alpha-SrCN2, substitutional phosphorus on the nitrogen site, 4c site (0.42, 0.25, 0.32) by r2SCAN with HSE06 band edges (remark: further charges may be stable) -> donor level (1+/0) above E_v 1.01 eV, donor level (1+/0) below E_c 3.82 eV
double perovskite ErNaCs2Cl6, substitutional magnesium on the erbium site by r2SCAN+rVV10 with HSE06 band edges (remark: further charges may be stable; 4f levels left out) -> acceptor level (0/1-) above E_v 2.03 eV, acceptor level (0/1-) below E_c 4.68 eV
rocksalt SrS in #225, substitutional yttrium on the strontium site by HSE06 (remark: further charges may be stable) -> donor level (1+/0) above E_v 3.39 eV, donor level (1+/0) below E_c 0.05 eV
tetragonal TaInSr2O6 in #87, substitutional titanium on the tantalum site by HSE06 (remark: further charges may be stable; The perfect crystal gains by a distortion that a defect or a carrier set off in another calculation, so it is probably unstable at 0 K, and these numbers are for the undistorted form) -> transition level (1+/1-) above E_v 1.19 eV, transition level (1+/1-) below E_c 4.71 eV, double acceptor level (1-/2-) above E_v 5.01 eV, double acceptor level (1-/2-) below E_c 0.88 eV
trigonal Zn2SrAs2 in #164, zinc-on-arsenic antisite defect by r2SCAN with HSE06 band edges -> double acceptor level (1-/2-) above E_v 0.97 eV, double acceptor level (1-/2-) below E_c 0.18 eV
beta-Si3N4, vacant silicon site by PBE0 (remark: v_Si(-4) may not be converged; v_Si can rearrange into a lower defect) -> transition level (3-/4-) above E_v 3.77 eV
Pb3GeO5 in P21, Al on Ge's site by HSE06 (remark: further charges may be stable) -> acceptor level (0/1-) above E_v 0.40 eV, acceptor level (0/1-) below E_c 2.90 eV
Rb2AgAs3Se6 in P21/c, As on Ag's site by DD-RSH-CAM (remark: further charges may be stable) -> transition level (2+/0) above E_v 1.05 eV, transition level (2+/0) below E_c 1.58 eV
polar orthorhombic HfO2 in #29, hydrogen interstitial defect complexed with substitutional magnesium on the hafnium site by PBE0 (remark: the host may rearrange around Mg_Hf–H_i(+1)) -> transition level (1+/1-) above E_v 1.42 eV
CuAlTe2 in I-42d, interstitial Te by HSE06 -> acceptor level (0/1-) above E_v 1.63 eV, acceptor level (0/1-) below E_c 0.63 eV, double acceptor level (1-/2-) above E_v 1.70 eV, double acceptor level (1-/2-) below E_c 0.56 eV
ScInTe3 in Cmc21, In on Sc's site by r2SCAN+rVV10 with HSE06 band edges -> acceptor level (0/1-) above E_v 1.03 eV, acceptor level (0/1-) below E_c 0.13 eV
monoclinic Sn2Zn2As3P in #5, substitutional lithium on the zinc site by DD-RSH-CAM -> acceptor level (0/1-) above E_v 0.02 eV, acceptor level (0/1-) below E_c 1.05 eV
amorphous La–Hf–O (18.2 at.% La, 18.2 at.% Hf and 63.6 at.% O), substitutional indium on the hafnium site, site-averaged by HSE06 (remark: this method failed its lab check; a learned potential made the glass) -> transition level (1-/3-) above E_v 4.28 eV, transition level (1-/3-) below E_c 1.06 eV
triclinic Sn2CaF6 in #2, hydrogen interstitial defect by HSE06 -> transition level (1+/1-) above E_v 2.66 eV, transition level (1+/1-) below E_c 1.64 eV
ZrHfO4 in #7, substitutional magnesium on the hafnium site complexed with substitutional gallium on the hafnium site, atomically ordered alloy by HSE06 (remark: the host may rearrange around Ga_Hf–Mg_Hf(+2); the host may rearrange around Ga_Hf–Mg_Hf(+1)) -> double donor level (2+/1+) above E_v 0.42 eV, double donor level (2+/1+) below E_c 5.16 eV
ε-Bi2O3, substitutional tin on the bismuth site by HSE06 -> transition level (1+/1-) above E_v 1.93 eV, transition level (1+/1-) below E_c 1.34 eV
skutterudite IrAs3, vacant iridium site by r2SCAN with HSE06 band edges (remark: further charges may be stable) -> triple acceptor level (2-/3-) above E_v 0.17 eV, triple acceptor level (2-/3-) below E_c 0.58 eV
rhombohedral GaF3 in #167, vacant fluorine site by HSE06 -> transition level (1+/1-) above E_v 6.17 eV, transition level (1+/1-) below E_c 1.58 eV
zinc-blende GaAs in F-43m, interstitial Ru by r2SCAN with HSE06 band edges -> double donor level (2+/1+) above E_v 0.24 eV, double donor level (2+/1+) below E_c 1.11 eV
ThNI in P4/nmm, interstitial I by HSE06 -> donor level (1+/0) above E_v 1.73 eV, donor level (1+/0) below E_c 1.99 eV, acceptor level (0/1-) above E_v 2.10 eV, acceptor level (0/1-) below E_c 1.62 eV
triclinic WSrON2 in #1, vacant nitrogen site, Wyckoff site 1a, x = 0.26, y = 0.71, z = 0.74 by HSE06 (remark: further charges may be stable) -> transition level (3+/1+) above E_v 1.04 eV, transition level (3+/1+) below E_c 0.37 eV, donor level (1+/0) above E_v 1.41 eV, donor level (1+/0) below E_c 0.00 eV
orthorhombic CdHgS2 in #33, sulfur-on-mercury antisite defect by HSE06 -> double donor level (2+/1+) above E_v 0.38 eV, double donor level (2+/1+) below E_c 0.94 eV, donor level (1+/0) above E_v 0.61 eV, donor level (1+/0) below E_c 0.71 eV
monoclinic CaTe2O5 in #14, substitutional antimony on the tellurium site, at (0.35, 0.14, 0.49) on a 4e lattice site by r2SCAN with HSE06 band edges -> acceptor level (0/1-) above E_v 1.71 eV, acceptor level (0/1-) below E_c 3.01 eV
stannite-type SnCdCu2Te4, substitutional holmium on the cadmium site by r2SCAN+rVV10 with HSE06 band edges (remark: 4f levels left out) -> donor level (1+/0) above E_v 0.69 eV, donor level (1+/0) below E_c 0.02 eV